## HfZrN2O (I4mm)
SevenNet-0+D3(BJ) (machine-learned potential) results
volume: 17.6 Å³ per atom

## Ga2ZnBaGe (Imm2)
r²SCAN results
volume: 22.0 Å³ per atom

## RuAlBaO6 (P312)
r²SCAN results
volume: 14.0 Å³ per atom

## ZnGa2ZrN4 (I-4)
r²SCAN+D3(BJ) results
volume: 12.4 Å³ per atom